DFT results

We ran r²SCAN on NiTi₃S₆ [R-3, No. 148] and found that its bulk modulus is 67 GPa.
When La₅Co₂ [C2/c, No. 15] is calculated with r²SCAN, the magnetic moment is 0.0 μB per atom.
We ran r2SCAN + spin-orbit coupling on MgVPt₆ [P4/mmm, No. 123] and found that its magnetic anisotropy constant is 1.97 MJ/m³ and its magnetic anisotropy energy is 1.5 meV per magnetic atom.
When KScS₂ [R-3m, No. 166] is calculated with r²SCAN, the shear modulus is 34.8 GPa, the Young's modulus is 85.8 GPa, the Poisson ratio is 0.23, the density is 2.68 g/cm³, the hydrostatic bulk modulus is 53.6 GPa and the universal anisotropy index is 0.41.
When the (110) surface plane of Sc₂TcNi [P4/mmm, No. 123] is calculated with r²SCAN, the work function is 3.9 eV.
We ran HSE06 on Sc₃IrGa₂AlGe₂ [Amm2, No. 38] and found that its volume is 17 Å³ per atom.
When YPt₂B [P6₂22, No. 180] is calculated with r²SCAN, the highest phonon energy is 87 meV.
We ran r²SCAN on ZrVRh6 [P4/mmm] and found that its width of hyperbolic range is 0.00 eV and its mean interband ε2 from 800 to 2500 nm is 54.
When Ag2CdSnTe2Se2 [Fmm2] is calculated with r2SCAN + spin-orbit coupling (remark: The undoped crystal's own electrons and holes change the coefficient by 10 μV/K or more up to 10¹⁹ per cm³ at 300 K, up to 10²⁰ at 600 K and up to 10²⁰ at 900 K, and the second set's often at heavier doping and lower temperature too. Those values, of which some even have their sign reversed, hang on the gap, and on giving electrons and holes the same relaxation time. r2SCAN usually makes a gap too narrow. HSE06 gives these bands a gap of 0.35 eV), the undoped conductivity over relaxation time (300 K) is 0.48 ×10¹⁸ per Ω m s, the undoped conductivity over relaxation time (600 K) is 1.6 ×10¹⁸ per Ω m s and the undoped conductivity over relaxation time (900 K) is 3.3 ×10¹⁸ per Ω m s.
We ran r²SCAN on Ti₃Pd₂Pt₃ [Immm, No. 71] and found that its plasma frequency is 3.33 eV, its rms Fermi velocity is 3.03 ×10⁵ m/s, its resistivity times mean free path is 15.8 ×10⁻¹⁶ Ω m², its lowest plasma frequency is 1.37 eV, its highest plasma frequency is 4.97 eV and its resistivity times mean free path along best axis is 7.73 ×10⁻¹⁶ Ω m².
We ran PET-OMat-S+D3(BJ) (machine-learned potential) on BaAg₂SnS₂Se₂ [C2, No. 5] (+2% biaxial (001) strain at constant perpendicular cell length) and found that its lowest optical phonon at the zone centre (negative if imaginary) is 40.56 cm⁻¹.
When RbEr₂Cu₃S₅ [Cmcm, No. 63] is calculated with r²SCAN, the hole mass (along a) is 0.73 m_e, the hole mass (along c) is 1.4 m_e and the hole mass (along b) is 2.9 m_e.
We ran r2SCAN+rVV10 on rhombohedral Ti₂O₃(0001)/cubic CdSe(111)A and found that its shortest distance across is 2.57 Å and its interface dipole is -0.191 eV.
We ran r2SCAN+rVV10 shifted to the HSE06 gap on Li₃LaI₆ [C2, No. 5] and found that its refractive index at 589 nm (perpendicular to the ab plane) is 2.09, its refractive index at 589 nm (along a) is 2.11 and its refractive index at 589 nm (along b) is 2.12.
We ran HSE06 + spin-orbit coupling on holes in Sr5Ta4O15 [P-3m1] and found that its Seebeck coefficient at 300 K (doping 1e+18 per cm³) is 573 μV/K, its Seebeck coefficient at 300 K (doping 1e+19 per cm³) is 376 μV/K, its Seebeck coefficient at 300 K (doping 1e+20 per cm³) is 185 μV/K and its Seebeck coefficient at 300 K (doping 1e+21 per cm³) is 44 μV/K.
We ran PET-MAD-S 1.6 (machine-learned potential) on Zr₂GaAl₃ [R-3m, No. 166] and found that its volume is 17 Å³ per atom.